Calculations on the point defect F<sub>O</sub> in orthorhombic W<sub>3</sub>Sc<sub>2</sub>O<sub>12</sub> (Wyckoff position 8d at (0.17, 0.36, 0.2)) with r²SCAN with HSE06 band edges yield a ZPL position for hole capture by a center of charge 0 of 4.24 eV, a lattice reorganization energy λ (h⁺ capture, initial q = 0) of 1.75 eV, an average phonon energy ⟨ħω⟩ for hole trapping at a defect of charge 0 of 60 meV, a lower bound on the Huang–Rhys factor S for hole capture in charge state 0 of 29.0, a classical activation barrier to radiationless hole capture at a centre of charge 0 of 0.88 eV and a peak emission energy E<sub>em</sub> for hole capture at charge 0 (if radiative) of 2.49 eV. Calculations on Tl3TaSe2S2 [Fmm2] with r²SCAN+rVV10 shifted to the HSE06 gap yield a refractive index for 589 nm light polarised parallel to the a-axis of 2.98, a refractive index for 589 nm light polarised parallel to the b-axis of 2.99 and a refractive index for 589 nm light polarised parallel to the c-axis of 3.00. Calculations on silver tantalum sulfide (AgTaS<sub>3</sub>) [Cmcm] with r2SCAN yield a frequency-pressure slope of the highest phonon mode of 3.5 cm-1/GPa, a mode Grüneisen parameter of the highest-frequency phonon of 0.78, a minimum mode Grüneisen parameter for frequencies at or above 50 cm-1 of 0.07 and a B of 88 GPa. With r2SCAN, we obtain for Tl3Mn2CrS6 [C2/m] an unsigned quadrupole coupling constant (QCC) of Cr of 2.19 MHz and a highest NQR transition frequency for Cr of 1.10 MHz. Calculations on magnesium gallium tin nitride (MgGa<sub>2</sub>SnN<sub>4</sub>) [I-42m] with r2SCAN yield an unsigned quadrupole coupling constant (QCC) of Ga of 7.78 MHz, a highest NQR transition frequency for Ga of 3.89 MHz, a principal EFG component V<sub>zz</sub> at the Sn site of -4.92 ×10²¹ V/m², a η of the EFG at Sn of 0.00, a principal EFG component V<sub>zz</sub> at the N site of -4.45 ×10²¹ V/m² and a η of the EFG at N of 0.30. With r2SCAN, we obtain for FePS [Pmn21] (at 300 K) (remark: metallic, and in good metals electrons carry most of the heat; the lattice part leaves out scattering by electrons, so may be too high) a single-grain lattice thermal conductivity κ<sub>l</sub> (a axis, 100 nm grain) of 26 W/mK, a single-grain lattice thermal conductivity κ<sub>l</sub> (b axis, 100 nm grain) of 28 W/mK and an intragranular κ<sub>lat</sub> along the c axis (grain size 100 nm) of 25 W/mK. With r²SCAN+rVV10, we obtain for LaZn (110) [Pm-3m] on an indium tantalate (110) [P2/c] substrate a shortest distance across the interface of 2.30 angstrom and a potential step due to the interface dipole of -0.55 eV. With r2SCAN, we obtain for Zn<sub>2</sub>Cu<sub>2</sub>La<sub>2</sub>CaSi<sub>4</sub> [Immm] a Fermi-level DOS projected onto Ca 3d orbitals (per eV per Ca atom) of 0.40, a Fermi-level DOS projected onto La 5d orbitals (per eV per La atom) of 0.74, a Fermi-level DOS projected onto La 4f orbitals (per eV per La atom) of 0.069, a Fermi-level DOS projected onto Cu 3d orbitals (per eV per Cu atom) of 0.084, a Fermi-level DOS projected onto Zn 3d orbitals (per eV per Zn atom) of 0.011 and a Fermi-level DOS projected onto Si 3p orbitals (per eV per Si atom) of 0.27. Calculations on ferroelectric NaNO<sub>2</sub> with r2SCAN yield a vibrational free energy at 50 K of 77 meV/atom, a vibrational free energy at 100 K of 75 meV/atom, a vibrational free energy at 200 K of 61 meV/atom, a vibrational free energy at 298 K of 39 meV/atom, a vibrational free energy at 600 K of -62 meV/atom and a vibrational free energy at 1000 K of -250 meV/atom. Calculations on the (100) facet of Be<sub>4</sub>Te<sub>3</sub>Se [P-4m2] (top layer Be<sub>2</sub>Te<sub>2</sub>, then Be<sub>2</sub>TeSe, from the bulk band edges) with r2SCAN yield a surface ionisation energy of 5.6 eV. Calculations on strontium copper manganese oxide (Sr<sub>7</sub>Cu<sub>16</sub>MnO<sub>24</sub>) [C2] with r²SCAN+U yield a ρ<sub>calc</sub> of 5.52 g cm⁻³. Calculations on copper palladium fluoride (CuPdF<sub>4</sub>) [P2<sub>1</sub>/c] with r²SCAN+U yield a net magnetization of 0.2 μ_B/atom. Calculations on CrCl3 [C2/m] with r²SCAN+U+rVV10 and HSE06 yield a highest longitudinal-optic (LO) polar mode frequency of 395 cm^-1. With r²SCAN+rVV10, we obtain for HfP<sub>2</sub>Se<sub>6</sub> [R3] (at 600 kelvin) a third- to second-order force ratio F<sub>3</sub>/F<sub>2</sub> in percent at classical thermal displacements of 24, a four-phonon percentage of the total scattering rate of heat-carrying phonons of 13 and a percentage of κ<sub>lat</sub> carried by phonon coherences of 7. Calculations on the Ti-V-W-Mo compound TiVWMo<sub>3</sub> [P2<sub>1</sub>/m] with r2SCAN yield a resistivity–mean free path product along the worst axis of 12.7 ×10⁻¹⁶ Ω m². Calculations on C<sub>20</sub>H<sub>5</sub>F<sub>5</sub> [P-1] with r²SCAN+rVV10 yield a 2p orbital population per C atom (occupied states) of 2.6, an occupied C 2p band center relative to the valence band maximum of -5.10 eV, a 1s orbital population per H atom (occupied states) of 0.7, an occupied H 1s band center relative to the valence band maximum of -6.07 eV, a 2p orbital population per F atom (occupied states) of 5.0 and an occupied F 2p band center relative to the valence band maximum of -6.93 eV. Calculations on Cu8Al [I4/mmm] with r2SCAN yield a B<sub>0</sub> of 158 GPa. With HSE06, we obtain for LiFe(SeO4)2 [C2/m] a max abs(m) in Fe atomic spheres of 4.07 μB. Calculations on tantalum niobium carbide (TaNbC<sub>2</sub>) [R-3m] with r2SCAN yield a G of 224 GPa and an E-modulus of 546 GPa. With r2SCAN, we obtain for the Hf-Zn-Ga compound Hf<sub>2</sub>ZnGa [P4/mmm] an in-plane ρλ product of 9.047 10⁻¹⁶ Ω m². Calculations on cobalt palladium germanide (Co<sub>3</sub>PdGe<sub>4</sub>) [C2/m] with r2SCAN yield a Debye temperature Θ<sub>D</sub> from the average sound velocity of 393.4 K. Calculations on Ca24Ti3SnO32 [Pm-3m] with r²SCANh yield a volume of 14 Å³ per atom. With PBEsol, we obtain for the (110) facet of Pd-Zn-In compound Pd<sub>2</sub>ZnIn [Fm-3m] (4.4 Å thick film) an electron work function of 4.5 eV. Calculations on Sr2IrAuN [P4/mmm] with r2SCAN yield a real relative permittivity (n² − k²) at 633 nm of -2.0 and an ε<sub>2</sub> at 633 nm of 14. Calculations on yttrium cobalt silicide (Y<sub>2</sub>CoSi<sub>2</sub>) [C2/m] with r2SCAN yield a 4d orbital population per Y atom (occupied states) of 2.2, an occupied Y 4d band center relative to the Fermi level of -2.20 eV, a 3d orbital population per Co atom (occupied states) of 7.9, an occupied Co 3d band center relative to the Fermi level of -1.81 eV, a 3p orbital population per Si atom (occupied states) of 3.0 and an occupied Si 3p band center relative to the Fermi level of -2.75 eV. Calculations on C<sub>10</sub>H<sub>6</sub>Cu<sub>2</sub>N<sub>4</sub> [C2/c] with r²SCAN+rVV10 yield a distance to the convex hull of 284 meV/atom, a cohesion energy of 5.25 eV/atom and a ρ<sub>calc</sub> of 2.09 g cm⁻³. With r2SCAN, we obtain for Ca2NiSi2 [C2/m] an elastic stiffness C44 of 46.3 GPa, an elastic stiffness C55 of 39.4 GPa, an elastic stiffness C66 of 33.7 GPa, an elastic stiffness C15 of -10.5 GPa, an elastic stiffness C25 of -5.5 GPa and an elastic stiffness C35 of -21.3 GPa. With r2SCAN, we obtain for Y diffusion via vacancies in rhombohedral YOF (triply negative) (remark: not checked against measurements) a migration barrier for the second-shortest hop (3.80 Å) of 3.40 eV. Calculations on nickel oxide (Ni<sub>5</sub>O<sub>8</sub>) [R-3m] with r²SCAN+U yield an rms vibrational amplitude of nickel in the c direction at 298 K of 0.068 angstrom, an rms displacement of Ni perpendicular to c at 298 K of 0.055 angstrom, an rms vibrational amplitude of oxygen in the c direction at 298 K of 0.073 angstrom and an rms displacement of O perpendicular to c at 298 K of 0.065 angstrom. With r²SCAN+rVV10, we obtain for amorphous Ge<sub>0.37</sub>Te<sub>0.14</sub>Se<sub>0.49</sub> (remark: a learned potential made the glass) a density d of 4.59 g cm⁻³. Calculations on the Sr-Pt-Cu-Sn compound Sr<sub>2</sub>PtCu<sub>3</sub>Sn<sub>4</sub> [P-4m2] with r2SCAN yield a Bader partial charge averaged over Sr sites of 1.41 e, a Bader partial charge averaged over Pt sites of -1.24 e, a Bader partial charge averaged over Cu sites of -0.39 e and a Bader partial charge averaged over Sn sites of -0.10 e. Calculations on Ga<sub>2</sub>Te<sub>2</sub>S [Cc] (at 300 kelvin) with r²SCAN+rVV10 yield a lattice thermal conductivity of 2.1 W/mK, an isotopically pure lattice thermal conductivity of 2.2 W/mK, a lattice thermal conductivity of a polycrystal with 100 nm grains of 1.3 W/mK, a lattice thermal diffusivity α<sub>L</sub> of 1.6 mm²/s, a C<sub>V</sub>/V of 1.36 MJ/(m³ K) and an anharmonic phonon line width in % of frequency (heat-capacity-weighted average) of 1.7.